BiNbO4 [C2/c] was studied in HSE06 hybrid DFT, where its total magnetic moment equals 0.00 μB/formula unit.

CsNiMo2O8 [P-3] was studied in PBE+U (remark: another spin order may be lower), where its magnetic moment equals 1.00 μB per formula unit.

Co3CuBi8 [R-3] was studied in DFT (PBE), where its magnetic moment equals 0.00 μB per formula unit.

Within DFT (PBE), KTlTe2 [I4/mcm] is found to have a total magnetic moment per formula unit of 0.00 μB.

Within MS2, TiMnFeAl [F-43m] is found to have a magnetic moment of 2.00 μB/formula unit.

TlMoCl6 [Cm] was studied in HSE06 hybrid DFT, where its net magnetic moment per formula unit equals 0.00 μB.

Within r²SCAN+rVV10, Sr2HgS3 [I4/mmm] is found to have a magnetic moment per formula unit of 0.00 μB.

Within optB88-vdW+SOC, TiCrAl6 [P4/mmm] is found to have a magnetic moment per formula unit of 1.35 μB.